{"formula": "LaTa3O9", "sg": "Pmma", "xc": "r2SCAN", "total magnetization [μB per formula unit]": 0.00}
{"formula": "AgRhCo", "sg": "Pmm2", "xc": "r2SCAN", "remark": "another spin order may be lower", "magnetic moment per formula unit [μB]": 2.97}
{"formula": "RbBa2Pt8", "sg": "Cm", "xc": "r2SCAN", "total magnetic moment [μB per formula unit]": 0.00}
{"formula": "CaEu4N3", "sg": "R-3m", "xc": "r2SCAN", "remark": "the magnetic order is undecided", "total magnetic moment [μB/formula unit]": 28.67}
{"formula": "TiMn2Ga", "sg": "Fm-3m", "xc": "r2SCAN", "remark": "doubtful", "total spin moment [μB/formula unit]": 4.79}
{"formula": "MnP-type ruthenium arsenide", "xc": "PBE", "net moment m per formula unit [μB]": 0.1}
{"formula": "Mg15Zn", "sg": "P-6m2", "xc": "r2SCAN", "net moment per formula unit [μB]": 0.00}
{"formula": "Ti7Pd9Sb9", "sg": "C2", "xc": "r2SCAN", "total spin moment [μB/formula unit]": 0.00}
{"formula": "lithium tungstate (Li2WO4)", "sg": "P-1", "xc": "r2SCAN", "net moment m per formula unit [μB]": 0.00}
{"formula": "lanthanum monoxide (LaO)", "sg": "P-3m1", "xc": "r2SCAN+rVV10", "total spin moment [μB per formula unit]": 0.00}
{"formula": "NiMn2Te4", "sg": "Fd-3m", "xc": "WC", "remark": "doubtful", "magnetic moment [μB/formula unit]": 6.20}
{"formula": "ThVB4", "sg": "Cmmm", "xc": "PBE", "net moment per formula unit [μB]": 0.00}
{"formula": "LiEuBi", "sg": "Pnma", "xc": "r2SCAN+rVV10", "net moment per formula unit [μB]": 7.00}
{"formula": "Gd4Mo4O11", "sg": "Pbam", "xc": "r2SCAN+U", "magnetic moment per formula unit [μB]": 0.00}
{"formula": "LaCo3Ni2", "sg": "P6/mmm", "xc": "r2SCAN", "remark": "the magnetic order is undecided", "total spin moment [μB/formula unit]": 5.07}
{"formula": "ZrTi2O5", "sg": "Cmc2_1", "xc": "r2SCAN+U", "net moment m per formula unit [μB]": 0.00}